Simulation summary

compound & symmetry & system & method & remark & result & experimental value \\
\hline
baddeleyite-type hafnia & - & Sc–Ba defect pair (Sc_Hf–Ba_Hf) & HSE06 & the host may rearrange around Ba_Hf–Sc_Hf(-1) & net magnetic moment of the defect with charge -1 0 μ_B & - \\
NaZnPO4 & P21/c & interstitial Zn, in the growth that favours it most & r2SCAN with HSE06 band edges & further charges may be stable & defect formation energy ΔHD,q (q = +1, EF = EV) -1.23 eV; defect formation energy ΔHD,q (q = 0, EF = EV) 2.15 eV & - \\
BaCoS2O8 & R-3 & - & r2SCAN+rVV10 & - & maximum local spin moment 2.686 μ_B & - \\
CuGaTeSe & I-42d & random solid solution & r2SCAN+rVV10 & - & mean nearest-neighbour Cu–Te distance 2.54 Å; mean nearest-neighbour Cu–Se distance 2.42 Å; mean nearest-neighbour Ga–Te distance 2.61 Å; mean nearest-neighbour Ga–Se distance 2.46 Å & - \\
K2PbCr2O8 & R-3m & - & r2SCAN & - & shortest Cr–O distance 1.62 Å; shortest Pb–O distance 2.59 Å; shortest K–O distance 2.61 Å & - \\
La4Cu3In & Pmm2 & - & r2SCAN & - & density of states at the Fermi energy 0.81 per eV per atom & - \\
Rb3TmY2O6 & C2/m & - & r2SCAN & - & formation enthalpy -2.98 eV atom⁻¹ & - \\
NaPaTiO5 & C2/c & - & r2SCAN & - & zz component of the Na electric-field-gradient tensor in its principal axis system -1.85 ×10²¹ V/m²; sodium electric field gradient (EFG) asymmetry parameter 0.48; modulus of the sodium nuclear quadrupole coupling e²Qq/h 4.65 MHz; highest Na NQR frequency 2.41 MHz; zz component of the Pa electric-field-gradient tensor in its principal axis system -14.9 ×10²¹ V/m²; protactinium electric field gradient (EFG) asymmetry parameter 0.92 & - \\
B4N2PAs & R3m & +1.6% uniaxial strain along [11-20] & r2SCAN & - & lowest ω_opt(Γ) (< 0 if imaginary) 159.8 cm-1 & - \\
WRu3 & P-6m2 & at 300 K & r2SCAN & - & phonon frequency below which 50% of the heat is carried 123 cm-1; phonon frequency below which 90% of the heat is carried 182 cm-1 & - \\
Mg3In2Sn3 & C2 & - & r2SCAN & - & shortest Mg–Sn distance 2.99 Å; shortest Mg–In distance 3.10 Å & - \\
ZrNb3C2P2 & P3m1 & - & MACE-MPA-0 (machine-learned potential) & - & bulk modulus K 226 GPa & - \\
AgBO2 (silver metaborate) & I-42d & - & r2SCAN & signs depend on the cell's orientation & ionic contribution to the Pockels coefficient r63 1.11 pm/V; ionic contribution to the Pockels coefficient r41 0.48 pm/V & - \\
LiCuCdGeS4 & Pc & - & r2SCAN & - & average volume per atom 20.5 A^3/atom & - \\
Hf3NiSi3 & C2/m & - & r2SCAN & - & L* 75; a* 0.00; CIELAB yellow-blue coordinate b* 4; metric chroma C*ab 4 & - \\
F-43m AlP(100) on F-43m GaP(100), fit 2 & - & - & r2SCAN+rVV10 with dielectric-dependent hybrid r2SCAN band edges & - & valence band lineup (AlP measured from GaP) -0.71 eV & the interface of AlP with GaP (zincblende): valence band offset 0.55 eV (GaP's edge is the higher) \\